DFT results

ZnMo₆V₂Ti₂Ge₃C₈ in Cm was studied in r2SCAN, where its unit cell volume equals 1032 Å³ and its number of atoms in the cell equals 88.
Within TM, SnNi₄Ag in F4̄3m is found to have a unit cell volume (24 atoms) of 310.4 Å³ and a volume per atom of 12.93 Å³.
LaO₂ in P4₂/mnm was studied in MS1, where its unit cell volume equals 99.29 Å³ and its number of atoms in the cell equals 6.
CsYCdSe3 in Cmcm was studied in r2SCAN, where its unit cell volume (Z = 4) equals 769.9 Å³ and its volume per atom equals 32.08 Å³.
BiErSr₂O₆ in P2₁/c was studied in r2SCAN, where its unit cell volume equals 293.0 Å³ and its number of formula units Z equals 2.
ordered Hf₀.₇₅Ti₀.₂₅O₂ in P4̄3m was studied in PBE, where its unit cell volume equals 130.3 Å³ and its number of atoms in the cell equals 12.
Within r2SCAN+rVV10, quaternary Heusler AlNiCoMn is found to have a unit cell volume of 186.8 Å³ and a number of formula units Z of 4.
CdMgGe₂As₄ in P1 was studied in r2SCAN, where its unit cell volume equals 598.6 Å³ and its number of formula units Z equals 3.
Within PET-MAD-S 1.6 (machine-learned potential), ordered Hf₀.₁₂₅Zr₀.₁₂₅Ti₀.₇₅N in P2/m is found to have a unit cell volume of 162.1 Å³ and a number of atoms in the cell of 16.
Within r2SCAN, Au₄LaBa in Cmmm is found to have a unit cell volume (Z = 2) of 317.9 Å³ and a volume per atom of 26.49 Å³.
Within r2SCAN, WCo3B2 in R-3m is found to have a unit cell volume (hexagonal axes) of 503.8 Å³ and a number of formula units Z of 9.
TaTiCSi in R3m was studied in PBE, where its unit cell volume (hexagonal axes) equals 163.8 Å³ and its number of atoms in the cell equals 12.
Heusler Co₂MoSi in Fm3̄m was studied in SevenNet-l3i5 (machine-learned potential), where its unit cell volume (Z = 4) equals 196.3 Å³.
Al₄NiPt₃ in R3 was studied in MACE-MPA-0 (machine-learned potential), where its unit cell volume (hexagonal axes, 24 atoms) equals 340.5 Å³.
Within MACE-MPA-0 (machine-learned potential), TaSi₅C₅Sn in Cm is found to have a unit cell volume of 305.9 Å³, a number of formula units Z of 2 and a volume per atom of 12.74 Å³.
Within PBEsol, Ga4PAs2Sb in Pmm2 is found to have a unit cell volume (8 atoms) of 186.5 Å³.
RuNbTi₂ in P4/nmm was studied in r2SCAN, where its unit cell volume equals 126.9 Å³ and its number of atoms in the cell equals 8.
Within LDA, TiSn₂GeS₄Se₄ in C2 (remark: doubtful: it relaxed to a cell whose proportions differ from the given one's by over 8%) is found to have a unit cell volume of 607.4 Å³ and a number of formula units Z of 2.
Within r2SCAN, Si₃GeSn₂ in P3m1 is found to have a unit cell volume (Z = 2) of 300.4 Å³.
Within PBEsol, AgPdCaSi₂ in I4̄m2 is found to have a unit cell volume (Z = 2) of 177.3 Å³.
Within PBE, HfWSiPd in Pmmm is found to have a unit cell volume (Z = 1) of 64.55 Å³.
Within r2SCAN, TeSe in P1 (remark: doubtful: it relaxed to a cell whose proportions differ from the given one's by over 8%) is found to have a unit cell volume (6 atoms) of 192.6 Å³ and a volume per atom of 32.11 Å³.
Within r2SCAN+rVV10, RhLaBa₂ in P4/nmm is found to have a unit cell volume (Z = 2) of 338.2 Å³.
InTi₃O in Pm3̄m was studied in PBEsol, where its unit cell volume equals 71.66 Å³ and its number of atoms in the cell equals 5.
Co₄WTi in R3̄m was studied in MACE-MPA-0 (machine-learned potential), where its unit cell volume (hexagonal axes) equals 442.2 Å³ and its number of formula units Z equals 6.
Within PBE, Ta₃NaN₅ in Cmcm is found to have a unit cell volume (Z = 4) of 430.6 Å³.
Within PBEsol, CuNiYSi₂ in I4̄m2 is found to have a unit cell volume (Z = 2) of 148.8 Å³.
Within HSE06, CdHg2SeO6 in P-1 is found to have a unit cell volume (Z = 2) of 318.8 Å³.
Within r2SCAN, SnAgBa in P6̄m2 is found to have a unit cell volume (3 atoms) of 94.71 Å³.
PtTiF7 in P-1 was studied in r2SCAN+rVV10, where its unit cell volume (Z = 2) equals 240.5 Å³.
Within CHGNet 0.3.0 (machine-learned potential), Co₃O₄ in Fd3̄m (remark: not the ground state) is found to have a unit cell volume (56 atoms) of 542.1 Å³.
Within PET-OMAD-S+D3(BJ) (machine-learned potential), CdHgZnS3 in C2 is found to have a unit cell volume (Z = 4) of 465.2 Å³ and a volume per atom of 19.38 Å³.